Computed values

- ordered Ba0.5Ca0.5C2N2S2 (C2): HSE06 computed minimum direct energy gap 4.726 eV
- Ca1 Sc2 Te4 (I422): AM05 computed band gap Eg 0.61 eV
- a-O-Nb (28.6 at.% Nb, balance O), point defect Al_Nb: HSE06 (remark: this method missed its lab check; a learned potential made the glass) 1σ site-to-site variation in the vertical trap level above EV, charge state change -1 to -2 0.34 eV
- Nb2Ni4Al3Ge3 (I4/mmm): r2SCAN+rVV10 density of states within about 0.4 eV of the Fermi energy 0.316 states/eV per atom